Calculations on Cu3MgTe4 in P-43m, No. 215 with DFT (r2SCAN) yield a 3d orbital population per Cu atom (occupied states) of 9.7, a centre of gravity of the occupied Cu 3d states with respect to the Fermi energy of -2.63 eV, a 5s orbital population per Te atom (occupied states) of 1.9, a centre of gravity of the occupied Te 5s states with respect to the Fermi energy of -11.09 eV, a 5p orbital population per Te atom (occupied states) of 4.6 and a centre of gravity of the occupied Te 5p states with respect to the Fermi energy of -2.57 eV.
Calculations on F-43m BP(111)B on P-3m1 SnSe2(0001) with r²SCAN+rVV10 with HSE06 band edges yield a valence-band edge of BP above that of SnSe2 of 0.267 eV and a conduction-band edge of BP above that of SnSe2 of 0.948 eV.
Calculations on L12 zirconium trialuminide (lattice fixed to that of ZrPt3) with hybrid DFT (HSE06) yield a lowest q = 0 optical phonon frequency ν_opt (minus sign if imaginary) of 239.3 1/cm.
With HSE03, we obtain for L10 manganese aluminum (remark: doubtful) a lowest q = 0 optical phonon frequency ν_opt (minus sign if imaginary) of 249.3 1/cm.
With r²SCAN with HSE06 band edges, we obtain for WRh3 on AlGaSb2(001) (remark: this method failed its lab check) a Schottky barrier to the conduction band of 0.63 eV and a Schottky barrier to the valence band of 0.22 eV.
Calculations on Mn3Sn(PO4)6 in P1 with r²SCAN+U yield a 11 component of the elastic stiffness tensor in Voigt notation of 125 GPa, a 12 component of the elastic stiffness tensor in Voigt notation of 19.1 GPa, a 13 component of the elastic stiffness tensor in Voigt notation of 48.1 GPa, a 22 component of the elastic stiffness tensor in Voigt notation of 131 GPa, a 23 component of the elastic stiffness tensor in Voigt notation of 52.4 GPa and a 33 component of the elastic stiffness tensor in Voigt notation of 103 GPa.
Calculations on CaLi2NpTe4 in P2/m, No. 10 with r²SCAN+rVV10 yield a magnitude of the spin contribution to the neptunium magnetic moment in the presence of SOC of 3.14 μ_B.
Calculations on Cs2KMn3F12 in C2/c with r²SCAN+U yield a 11 component of the elastic stiffness tensor in Voigt notation of 68.0 GPa, a 12 component of the elastic stiffness tensor in Voigt notation of 27.1 GPa, a 13 component of the elastic stiffness tensor in Voigt notation of 14.8 GPa, a 22 component of the elastic stiffness tensor in Voigt notation of 67.3 GPa, a 23 component of the elastic stiffness tensor in Voigt notation of 14.3 GPa and a 33 component of the elastic stiffness tensor in Voigt notation of 46.3 GPa.
With perturbation theory (r²SCAN), we obtain for CuGaSnTe4 in I-4, No. 82 (temperature: 600, bands: hse06, carriers: electrons, doping: 19) an electronic contribution to the dielectric constant as entered in AMSET of 12.2.
With DFT (r2SCAN), we obtain for InPd2Th2 in P4/mbm, No. 127 an elastic shear modulus of 34.0 GPa, an elastic modulus of 92.2 GPa, a Poisson's ratio (μ) of 0.36, a mass per unit volume of 10.9 g/cm³, a bulk modulus (K) of 107 GPa and a universal anisotropy factor AU of 0.23.
With DFT (r2SCAN), we obtain for Ru5Si4Ti in P4/mmm, No. 123 a mean density of states in a window of roughly ±0.2 eV centred on EF of 0.216 states/eV per atom.
Calculations on Cr2Pd4Cu3 in C2/m with DFT (r2SCAN) yield a Cr 3d partial density of states at the Fermi level per eV per Cr atom of 0.85, a Pd 4d partial density of states at the Fermi level per eV per Pd atom of 0.30 and a Cu 3d partial density of states at the Fermi level per eV per Cu atom of 0.11.
Calculations on Ag2Rb2Se4Zr in C222, No. 21 with r²SCAN+rVV10 yield a formation energy relative to the convex hull of 0.0 meV atom⁻¹, an E_coh of 3.88 eV/atom and a mass per unit volume of 4.97 g/cm³.
Calculations on CaPd4Y3 in P4/mmm, No. 123 with DFT (r2SCAN) yield an elastic shear modulus of 32.2 GPa, an elastic modulus of 85.7 GPa, a Poisson's ratio (μ) of 0.33, a mass per unit volume of 7.10 g/cm³, a bulk modulus (K) of 85.0 GPa and a universal anisotropy factor AU of 0.05.
Calculations on t-barium tetrafluorostannate with r²SCAN+rVV10 yield a B0 of 36 GPa.
With DFT (r2SCAN), we obtain for GaPt3Y4 in Pmm2, No. 25 a product of resistivity and electron mean free path along the least favourable axis of 51.2 ×10⁻¹⁶ Ω m².